cubic TiSrO₃, arsenic at the titanium position, sublattice concentration 1/8
functional: LDA
remark: doubtful
net μ_spin per cell: 0.005 μB
max. atomic spin moment ms: 0.000 μB

B20 CoSi (P213), Ti substituting for Co, 1 in 16
functional: LAK
remark: doubtful: the moment doesn't fit the electron count, so bands are partly filled on this k-mesh
net μ_spin per cell: 4.446 μB
max. atomic spin moment ms: 0.754 μB

AlV₂F₉ (P3̄m1), cobalt at the vanadium position, sublattice concentration 1/6
functional: BEEF-vdW
remark: doubtful: the moment doesn't fit the electron count, so bands are partly filled on this k-mesh
net μ_spin per cell: 12.13 μB
max. atomic spin moment ms: 2.754 μB

X1-Lu₂SiO₅, copper at the silicon position, sublattice concentration 1/4
functional: r²SCAN
net μ_spin per cell: 3 μB
max. atomic spin moment ms: 1.046 μB